* caesium silver antimony chloride double perovskite (Fm-3m, no. 225): RPBE unit cell volume 1393 Å³, number of atoms in the cell 40, volume per atom 34.83 Å³
* ScNi4Ag (F-43m, no. 216): r²SCAN unit cell volume 310.6 Å³, number of formula units Z 4, volume per atom 12.94 Å³
* Nb3Pd2Al3 (P-62m, no. 189): PET-OMAD-S (machine-learned potential) unit cell volume (8 atoms) 132.5 Å³
* SrPbTe2 (R-3m, no. 166): MACE-MPA-0 (machine-learned potential) unit cell volume (hexagonal axes, Z = 3) 443.5 Å³